Simulation summary

PdIn6Sn2 (Amm2) was studied in r2SCAN, where its width of the hyperbolic region equals 0.00 eV and its average interband contribution to Im(ε) in the 800–2500 nm range equals 88.
Ca6Al7 (R-3m) was studied in r2SCAN, where its width of the hyperbolic region equals 0.00 eV and its average interband contribution to Im(ε) in the 800–2500 nm range equals 44.
Within r2SCAN, Sr3Al4Sn2 (P-62m) is found to have a width of the hyperbolic region of 0.00 eV and an average interband contribution to Im(ε) in the 800–2500 nm range of 33.
Pt9CuIn2 (P4/mmm) was studied in r2SCAN, where its width of the hyperbolic region equals 0.00 eV and its average interband contribution to Im(ε) in the 800–2500 nm range equals 41.
Within r2SCAN, Ba2Au6InGe (C2/m) is found to have a width of the hyperbolic region of 0.00 eV and an average interband contribution to Im(ε) in the 800–2500 nm range of 41.
Within r2SCAN+rVV10, AuSb5 (C2/m) is found to have a width of the hyperbolic region of 0.00 eV and an average interband contribution to Im(ε) in the 800–2500 nm range of 89.
ScMg2SnC (P4/mmm) was studied in r2SCAN, where its width of the hyperbolic region equals 0.00 eV and its average interband contribution to Im(ε) in the 800–2500 nm range equals 23.
Within r2SCAN, Ca2Pd5Zn12 (R-3m) is found to have a width of the hyperbolic region of 0.00 eV and an average interband contribution to Im(ε) in the 800–2500 nm range of 56.
Cu6Zn5Ge (P2/m) was studied in r2SCAN, where its width of the hyperbolic region equals 0.00 eV and its average interband contribution to Im(ε) in the 800–2500 nm range equals 40.
BiNi2Te2 (R-3m) was studied in r2SCAN+rVV10, where its width of the hyperbolic region equals 0.00 eV and its average interband contribution to Im(ε) in the 800–2500 nm range equals 41.
PrAuGe (P63mc) was studied in r2SCAN, where its width of the hyperbolic region equals 0.00 eV and its average interband contribution to Im(ε) in the 800–2500 nm range equals 26.
Ti4Nb3Al (P4/mmm) was studied in r2SCAN, where its width of the hyperbolic region equals 0.00 eV and its average interband contribution to Im(ε) in the 800–2500 nm range equals 68.